{"formula": "Zn5Fe5GaGeS16", "sg": "P1", "xc": "r2SCAN", "cell volume V [Å³]": 598.6, "number of formula units Z": 1, "volume per atom [Å³]": 21.38}
{"formula": "SnSr2I6", "sg": "C2/m, No. 12", "xc": "HSE06+D3", "cell volume V (18 atoms) [Å³]": 829.5, "volume per atom [Å³]": 46.08}
{"formula": "ZnSe", "xc": "PET-MAD-S 1.6 (machine-learned potential)", "unit-cell volume [Å³]": 181.8, "number of formula units Z": 4}
{"formula": "TlLiNa4Se4", "sg": "I222, No. 23", "xc": "HSE06", "unit-cell volume (20 atoms) [Å³]": 515.0}
{"formula": "AlTiBiLaO6", "sg": "R3, No. 146", "xc": "HSE03", "unit cell volume (hexagonal axes) [Å³]": 350.8, "number of formula units Z": 3, "volume per atom [Å³]": 11.69}
{"formula": "FeSrF6", "sg": "R-3, No. 148", "xc": "AM05", "remark": "doubtful", "unit cell volume (hexagonal axes, Z = 3) [Å³]": 339.8}
{"formula": "anti-CdI2-type Ti2O", "xc": "PBEsol", "unit-cell volume [Å³]": 35.67, "number of formula units Z": 1}
{"formula": "Ag4Sr4Ba3", "sg": "Immm, No. 71", "xc": "r2SCAN", "volume of the unit cell (22 atoms) [Å³]": 869.0, "volume per atom [Å³]": 39.50}
{"formula": "WAg4O4", "sg": "I4/mmm, No. 139", "xc": "MACE-MPA-0 (machine-learned potential)", "cell volume V [Å³]": 269.8, "number of atoms in the cell": 18}
{"formula": "Hf2GeO6", "sg": "Immm, No. 71", "xc": "PBE", "volume of the conventional unit cell (Z = 2) [Å³]": 188.2}
{"formula": "Sn2LiK4N3", "sg": "P1, No. 1", "xc": "r2SCAN", "conventional cell volume [Å³]": 557.4, "number of formula units Z": 2}
{"formula": "BaLaScHfO6", "sg": "R3", "xc": "PBEsol", "unit cell volume (hexagonal axes) [Å³]": 445.8, "number of atoms in the cell": 30}
{"formula": "AlLiF4", "sg": "Cmmm, No. 65", "xc": "PET-MAD-S 1.6 (machine-learned potential)", "volume of the conventional unit cell (Z = 2) [Å³]": 116.4, "volume per atom [Å³]": 9.699}
{"formula": "Mo3FeS4", "sg": "P-1, No. 2", "xc": "r2SCAN", "volume of the unit cell (16 atoms) [Å³]": 271.5}
{"formula": "B1 ZnO", "xc": "r2SCAN", "volume of the conventional unit cell [Å³]": 78.31, "number of formula units Z": 4}
{"formula": "MnCs2Te2", "sg": "Ibam, No. 72", "xc": "r2SCAN+rVV10", "volume of the conventional unit cell [Å³]": 855.4, "number of formula units Z": 4, "volume per atom [Å³]": 42.77}